1. Sr2CaBN3 in P4/mmm, V_N center, Wyck. 1a, frac. coords. 0 0 0: r2SCAN with HSE06 band edges (remark: further charges may be stable) zero-phonon transition energy for hole capture by the q = +1 defect 1.32 eV, lattice reorganization energy λ (h⁺ capture, initial q = +1) 0.48 eV, ⟨ħω⟩ (h⁺ capture, initial q = +1) 41 meV, HR factor S, lower limit (h⁺ capture, charge state +1) 11.6, classical barrier ΔE_b for non-radiative hole capture in the +1 charge state 0.37 eV, PL peak position for radiative hole capture by the +1 charge state 0.84 eV
2. FeSbS in P2_1/c, Cl_S center: r2SCAN with HSE06 band edges zero-phonon line for electron capture in charge state +1 0.67 eV, lattice reorganization energy λ (e⁻ capture, initial q = +1) 0.17 eV, ⟨ħω⟩ (e⁻ capture, initial q = +1) 35 meV, lower limit of the Huang-Rhys parameter for electron capture at q = +1 4.8, classical ΔE_b for nonradiative electron capture at charge +1 0.37 eV, emission maximum assuming radiative electron capture by a center of charge +1 0.50 eV
3. Sr4RhTaO8 in Cmmm, Li on Sr's site, site 4j at 0 0.15 0.5: r2SCAN with HSE06 band edges (remark: further charges may be stable) zero-phonon line for electron capture in charge state 0 2.81 eV, lattice reorganization energy λ (e⁻ capture, initial q = 0) 0.69 eV, ⟨ħω⟩ (e⁻ capture, initial q = 0) 72 meV, lower limit of the Huang-Rhys parameter for electron capture at q = 0 9.5, classical ΔE_b for nonradiative electron capture at charge 0 1.64 eV, emission maximum assuming radiative electron capture by a center of charge 0 2.12 eV
4. BaMgTe2 in Pnma, Li on Mg's site: r2SCAN+rVV10 with HSE06 band edges (remark: further charges may be stable) zero-phonon line for electron capture in charge state 0 1.53 eV
5. sapphire (alumina), Fe_Al center: HSE zero-phonon transition energy for hole capture by the q = -1 defect 4.14 eV, lattice reorganization energy λ (h⁺ capture, initial q = -1) 1.11 eV, ⟨ħω⟩ (h⁺ capture, initial q = -1) 90 meV, HR factor S, lower limit (h⁺ capture, charge state -1) 12.3, classical barrier ΔE_b for non-radiative hole capture in the -1 charge state 2.08 eV, PL peak position for radiative hole capture by the -1 charge state 3.03 eV
6. triclinic samarium borate, Ge_B center, lattice site 2i, frac. coords [0.02, 0.79, 0.24]: r2SCAN with HSE06 band edges (remark: further charges may be stable) zero-phonon transition energy for hole capture by the q = 0 defect 3.63 eV, lattice reorganization energy λ (h⁺ capture, initial q = 0) 2.27 eV, ⟨ħω⟩ (h⁺ capture, initial q = 0) 41 meV, HR factor S, lower limit (h⁺ capture, charge state 0) 54.9, classical barrier ΔE_b for non-radiative hole capture in the 0 charge state 0.21 eV, PL peak position for radiative hole capture by the 0 charge state 1.36 eV
7. monocalcium aluminate (CaAl2O4) in P2_1/m, Ca_i center: r2SCAN with HSE06 band edges (remark: further charges may be stable) zero-phonon transition energy for hole capture by the q = +1 defect 5.23 eV, lattice reorganization energy λ (h⁺ capture, initial q = +1) 0.78 eV, ⟨ħω⟩ (h⁺ capture, initial q = +1) 75 meV, HR factor S, lower limit (h⁺ capture, charge state +1) 10.4, classical barrier ΔE_b for non-radiative hole capture in the +1 charge state 6.33 eV, PL peak position for radiative hole capture by the +1 charge state 4.45 eV
8. orthorhombic Sb2Se3 in Pnma, Er on Sb's site, site 4c at 0.03 0.25 0.17: r2SCAN+rVV10 with HSE06 band edges zero-phonon line for electron capture in charge state +2 0.89 eV, classical ΔE_b for nonradiative electron capture at charge +2 0.00 eV
9. fresnoite (Ba2TiSi2O8), Al_Ti center: r2SCAN with HSE06 band edges (remark: further charges may be stable) zero-phonon line for electron capture in charge state 0 3.51 eV, lattice reorganization energy λ (e⁻ capture, initial q = 0) 1.52 eV, ⟨ħω⟩ (e⁻ capture, initial q = 0) 52 meV, classical ΔE_b for nonradiative electron capture at charge 0 0.66 eV, emission maximum assuming radiative electron capture by a center of charge 0 1.99 eV, photoluminescence linewidth at 300 K for recombination of a conduction-band electron with the defect in charge state 0 0.76 eV
10. zinc thiogallate (ZnGa2S4) in P-42m, N_S center: r2SCAN with HSE06 band edges zero-phonon line for electron capture in charge state 0 1.84 eV, lattice reorganization energy λ (e⁻ capture, initial q = 0) 0.59 eV, ⟨ħω⟩ (e⁻ capture, initial q = 0) 35 meV, lower limit of the Huang-Rhys parameter for electron capture at q = 0 16.9, classical ΔE_b for nonradiative electron capture at charge 0 0.66 eV, emission maximum assuming radiative electron capture by a center of charge 0 1.25 eV
11. Bi2PdZrO6 in C2, Zr on Pd's site: r2SCAN with HSE06 band edges (remark: further charges may be stable) zero-phonon transition energy for hole capture by the q = +1 defect 1.76 eV, lattice reorganization energy λ (h⁺ capture, initial q = +1) 0.66 eV, PL peak position for radiative hole capture by the +1 charge state 1.11 eV, emission linewidth at 300 K for hole capture by the +1 charge state 0.51 eV
12. CaTa2O(P4O13)(P2O7) in C2/m, Cl on O's site, site 4i at 0.28 0 0.46: r2SCAN with HSE06 band edges (remark: further charges may be stable) zero-phonon transition energy for hole capture by the q = 0 defect 3.64 eV, lattice reorganization energy λ (h⁺ capture, initial q = 0) 0.96 eV, ⟨ħω⟩ (h⁺ capture, initial q = 0) 109 meV, HR factor S, lower limit (h⁺ capture, charge state 0) 8.8, classical barrier ΔE_b for non-radiative hole capture in the 0 charge state 1.88 eV, PL peak position for radiative hole capture by the 0 charge state 2.68 eV
13. dolomite (calcium magnesium carbonate), Li_Mg center: r2SCAN with HSE06 band edges (remark: further charges may be stable) zero-phonon line for electron capture in charge state 0 5.33 eV, lattice reorganization energy λ (e⁻ capture, initial q = 0) 1.36 eV, ⟨ħω⟩ (e⁻ capture, initial q = 0) 93 meV, lower limit of the Huang-Rhys parameter for electron capture at q = 0 14.7, classical ΔE_b for nonradiative electron capture at charge 0 2.89 eV, emission maximum assuming radiative electron capture by a center of charge 0 3.97 eV
14. Mg4ZnSe5 in R3m, Se vacancy, site 3a at 0 0 0.75: r2SCAN+rVV10 with HSE06 band edges zero-phonon line for electron capture in charge state +1 1.61 eV, lattice reorganization energy λ (e⁻ capture, initial q = +1) 1.09 eV, ⟨ħω⟩ (e⁻ capture, initial q = +1) 19 meV, lower limit of the Huang-Rhys parameter for electron capture at q = +1 57.5, classical ΔE_b for nonradiative electron capture at charge +1 0.06 eV
15. barium dititanate (BaTi2O5) in Pnma, H_i center: r2SCAN with HSE06 band edges zero-phonon transition energy for hole capture by the q = 0 defect 3.77 eV, lattice reorganization energy λ (h⁺ capture, initial q = 0) 0.77 eV, ⟨ħω⟩ (h⁺ capture, initial q = 0) 86 meV, HR factor S, lower limit (h⁺ capture, charge state 0) 9.0, classical barrier ΔE_b for non-radiative hole capture in the 0 charge state 2.92 eV, PL peak position for radiative hole capture by the 0 charge state 3.00 eV
16. 1T-platinum disulfide, H_i center: r2SCAN+rVV10 with HSE06 band edges (remark: further charges may be stable) zero-phonon transition energy for hole capture by the q = -1 defect 0.78 eV, lattice reorganization energy λ (h⁺ capture, initial q = -1) 0.16 eV, ⟨ħω⟩ (h⁺ capture, initial q = -1) 123 meV, classical barrier ΔE_b for non-radiative hole capture in the -1 charge state 0.61 eV, PL peak position for radiative hole capture by the -1 charge state 0.62 eV, emission linewidth at 300 K for hole capture by the -1 charge state 0.33 eV
17. alpha-silicon nitride, Si_N center, Wyck. 2a, frac. coords. 0 0 0.29: DD-RSH-CAM (remark: further charges may be stable) zero-phonon transition energy for hole capture by the q = -1 defect 5.04 eV, lattice reorganization energy λ (h⁺ capture, initial q = -1) 0.82 eV, ⟨ħω⟩ (h⁺ capture, initial q = -1) 89 meV, HR factor S, lower limit (h⁺ capture, charge state -1) 9.2, classical barrier ΔE_b for non-radiative hole capture in the -1 charge state 5.45 eV, PL peak position for radiative hole capture by the -1 charge state 4.22 eV
18. Zn2Sn2AsP3 in C2, As vacancy: r2SCAN with HSE06 band edges zero-phonon line for electron capture in charge state +1 0.81 eV, lattice reorganization energy λ (e⁻ capture, initial q = +1) 0.14 eV, ⟨ħω⟩ (e⁻ capture, initial q = +1) 26 meV, lower limit of the Huang-Rhys parameter for electron capture at q = +1 5.5, classical ΔE_b for nonradiative electron capture at charge +1 0.77 eV, emission maximum assuming radiative electron capture by a center of charge +1 0.66 eV
19. ullmannite-type IrSbSe in P2_13, V_Ir center: r2SCAN with HSE06 band edges (remark: further charges may be stable) zero-phonon line for electron capture in charge state 0 0.96 eV, lattice reorganization energy λ (e⁻ capture, initial q = 0) 0.08 eV, emission maximum assuming radiative electron capture by a center of charge 0 0.88 eV, photoluminescence linewidth at 300 K for recombination of a conduction-band electron with the defect in charge state 0 0.15 eV
20. lanthanum tantalate (LaTaO4) in Cmc2_1, La_i center: HSE (remark: The perfect crystal gains by a distortion that a defect or a carrier set off in another calculation, so it is probably unstable at 0 K, and these numbers are for the undistorted form) zero-phonon transition energy for hole capture by the q = +2 defect 4.52 eV, lattice reorganization energy λ (h⁺ capture, initial q = +2) 0.91 eV, ⟨ħω⟩ (h⁺ capture, initial q = +2) 71 meV, HR factor S, lower limit (h⁺ capture, charge state +2) 12.8, classical barrier ΔE_b for non-radiative hole capture in the +2 charge state 3.61 eV, PL peak position for radiative hole capture by the +2 charge state 3.62 eV
21. In3AlAs4 in P-43m, As_i center: r2SCAN+rVV10 with HSE06 band edges (remark: further charges may be stable) zero-phonon line for electron capture in charge state +3 0.75 eV, lattice reorganization energy λ (e⁻ capture, initial q = +3) 0.45 eV, ⟨ħω⟩ (e⁻ capture, initial q = +3) 13 meV, lower limit of the Huang-Rhys parameter for electron capture at q = +3 33.9, classical ΔE_b for nonradiative electron capture at charge +3 0.05 eV
22. Y4Ti3GeO14 in R-3m, vanadium substituting for Ti: r2SCAN with HSE06 band edges zero-phonon transition energy for hole capture by the q = 0 defect 2.35 eV, lattice reorganization energy λ (h⁺ capture, initial q = 0) 0.84 eV, ⟨ħω⟩ (h⁺ capture, initial q = 0) 74 meV, HR factor S, lower limit (h⁺ capture, charge state 0) 11.3, classical barrier ΔE_b for non-radiative hole capture in the 0 charge state 0.69 eV, PL peak position for radiative hole capture by the 0 charge state 1.52 eV
23. K2AgAs3Se6 in P2_1/c, N_Se center, Wyckoff 4e, x = 0.22, y = 0.09, z = 0.92: r2SCAN+rVV10 with HSE06 band edges zero-phonon line for electron capture in charge state 0 1.52 eV, lattice reorganization energy λ (e⁻ capture, initial q = 0) 0.16 eV, ⟨ħω⟩ (e⁻ capture, initial q = 0) 26 meV, lower limit of the Huang-Rhys parameter for electron capture at q = 0 6.0, classical ΔE_b for nonradiative electron capture at charge 0 2.88 eV, emission maximum assuming radiative electron capture by a center of charge 0 1.36 eV
24. alpha-ZnP2O6 in C2/c, S on O's site, site 8f at 0.12 0.07 0.66: r2SCAN with HSE06 band edges (remark: further charges may be stable) zero-phonon line for electron capture in charge state +1 5.40 eV, lattice reorganization energy λ (e⁻ capture, initial q = +1) 1.22 eV, ⟨ħω⟩ (e⁻ capture, initial q = +1) 72 meV, lower limit of the Huang-Rhys parameter for electron capture at q = +1 16.9, classical ΔE_b for nonradiative electron capture at charge +1 3.58 eV, emission maximum assuming radiative electron capture by a center of charge +1 4.18 eV